Computed values

| Crystal | Symmetry | experiment | Theory | Remark | E_f [eV/atom] |
|---|---|---|---|---|---|
| Cs4Al2S5 | P-1 | - | r2SCAN+rVV10 | - | -1.55 |
| Al2MoTi3 | P-3m1 | - | MS-B86bl | - | -0.38 |
| MgCa6Sr | R-3m | - | r²SCAN | - | 0.08 |
| HfGaN | P3m1 | - | r²SCAN | - | -1.05 |
| NiCoFe | Pnma | - | vdW-DF-cx | doubtful: it includes the strain energy of another functional's geometry | 0.01 |
| TaHfC2 | R-3m | - | HSE06 | - | -0.92 |
| 1T-vanadium(IV) selenide | P-3m1 | - | r2SCAN+rVV10 | - | -0.85 |
| Ga2Co2GeSb | R3m | - | r²SCAN | - | -0.03 |
| Sn2AuNi9 | P-3m1 | - | LDA | doubtful: it includes the strain energy of another functional's geometry | -0.08 |
| Ru6V5Sc | Cmmm | - | r²SCAN | - | -0.36 |
| GaNb | I4_1/amd | - | r²SCAN | - | -0.40 |
| brannerite-type magnesium metavanadate | - | formation enthalpy -2208.3 kJ/mol, or -2.5431 eV/atom (298 K) | rVV10 | - | -2.64 |
| Al3Pt4Ti | I4/mmm | - | r2SCAN+SOC | - | -0.97 |
| CsCeIn2I6 | R3 | - | r2SCAN+U | - | -1.25 |
| Y3Au4As4 | Immm | - | HSE06 | - | -0.74 |
| LiRh3Cu4In8 | Pm-3m | - | r²SCAN | - | -0.20 |
| NaLi3S2 | P-3m1 | - | r²SCAN | - | -1.39 |
| CuHfSn | P63mc | - | WC | doubtful: it includes the strain energy of another functional's geometry | -0.33 |
| W5Nb4 | Im-3m | - | r²SCAN | - | -0.04 |
| SnAu6Mg5 | Cmmm | - | r²SCAN | - | -0.51 |
| tricopper silicide | C2/m | Cu3Si (phase not stated): formation enthalpy -13.6 kJ/mol, or -0.0352 eV/atom | r²SCAN | - | 0.00 |
| CuIrTi2Hf2 | P4/mmm | - | LDA | doubtful: it includes the strain energy of another functional's geometry | -0.40 |
| C16H20N10O8Zn | P-1 | - | r2SCAN+rVV10 | - | -0.34 |
| Mo3V6Nb | P2_1/m | - | r²SCAN | - | -0.07 |
| CaAsN | P2_1/m | - | r²SCAN | - | -0.80 |
| MnAgSe2 | I-42d | - | HSE06 | not the ground state; doubtful | -0.41 |
| Pt2SbAs3 | P2_1 | - | r2SCAN+rVV10 | - | -0.54 |
| PbSiP2 | I-42d | - | LDA | doubtful: it includes the strain energy of another functional's geometry | 0.00 |
| Pt6FeV2 | P-62m | - | r²SCAN | - | -0.43 |
| ZrSnS3 | Pnma | - | LAK | - | -1.30 |
| Al4NbSc | F-43m | - | optB88-vdW | - | -0.42 |
| TiZrHfSe6 | P3m1 | - | PBEsol | doubtful: it includes the strain energy of another functional's geometry | -1.22 |